DFT results

Compound; Symmetry; Functional; Result
BeAg2SnS4; I-42m; HSE06; unit cell volume (Z = 2) 339.6 Å³
HgTl2GeTe4; I-42m; r2SCAN+rVV10; "unit cell volume 505.0 Å³; number of formula units Z 2; volume per atom 31.56 Å³"
Al3NAs2; P3m1; SCAN; "unit cell volume 109.6 Å³; number of formula units Z 1; volume per atom 18.27 Å³"
BiNaO2; C2/c; PBE; "unit cell volume 258.2 Å³; number of atoms in the cell 16"
LiPbNpBr6; P-31c; r2SCAN+rVV10; "unit cell volume 576.9 Å³; number of formula units Z 2"
MgZrNi2; Immm; HSE06; "unit cell volume 119.6 Å³; number of atoms in the cell 8; volume per atom 14.95 Å³"
CaTlScN2; R3m; PET-MAD-S 1.6 (machine-learned potential); "unit cell volume (hexagonal axes, 15 atoms) 240.2 Å³; volume per atom 16.01 Å³"
In2Tl3P3S3; Pmm2; r²SCAN; "unit cell volume 306.8 Å³; number of formula units Z 1"
HgCTe2; R3m; rev-vdW-DF2; unit cell volume (hexagonal axes, Z = 3) 288.7 Å³
Cu2GaBTe4; I-4; r²SCAN; "unit cell volume 390.9 Å³; number of atoms in the cell 16; volume per atom 24.43 Å³"
RhTeBr; P2_1/m; rVV10; "unit cell volume 150.7 Å³; number of formula units Z 2"
TaSiGe2; P-4m2; PET-OMAD-S (machine-learned potential); "unit cell volume 90.55 Å³; number of formula units Z 1"
Sb6SSe3Te5; Cm; r2SCAN+D4; unit cell volume (Z = 2) 914.7 Å³
CoO2H; Fdd2; r²SCAN; "unit cell volume 435.2 Å³; number of atoms in the cell 64"
SbAl7P2As6; Pm; HSE06; "unit cell volume 368.4 Å³; number of formula units Z 1; volume per atom 23.03 Å³"
Cs2LiYBr6; Fm-3m; PBEsol; "unit cell volume 1306 Å³; number of formula units Z 4"
Sc2SiGeTe6; R3; MACE-MPA-0+D3(BJ) (machine-learned potential); "unit cell volume (hexagonal axes) 860.1 Å³; number of formula units Z 3"
CdHgAsI; R3m; MACE-MPA-0 (machine-learned potential); unit cell volume (hexagonal axes, 12 atoms) 426.6 Å³
Bi3Pd; Im-3; r2SCAN+rVV10; "unit cell volume 949.8 Å³; number of formula units Z 8"
PdAuBaGe2; I-4m2; SevenNet-0 (machine-learned potential); unit cell volume (10 atoms) 226.9 Å³
beta′-ZnAu; -; PBEsol; "unit cell volume 30.66 Å³; number of formula units Z 1; volume per atom 15.33 Å³"
AuAgPd2Sc2; Amm2; r²SCAN; "unit cell volume 211.1 Å³; number of atoms in the cell 12; volume per atom 17.59 Å³"
GaCuPt2Sr; I-4m2; PBEsol+SOC; "unit cell volume 189.3 Å³; number of atoms in the cell 10"
rock-salt LiCl; Fm-3m; SevenNet-0 (machine-learned potential); unit cell volume (8 atoms) 135.6 Å³